Computed values

BaAu2(SO4)4 (C2/m)
functional: r2SCAN shifted to the HSE06 gap
refractive index at long wavelengths: 1.77
electronic permittivity: 3.12
refractive index at 589 nm: 1.83
birefringence at long wavelengths: 0.259
birefringence at 589 nm: 0.322
Abbe number: 15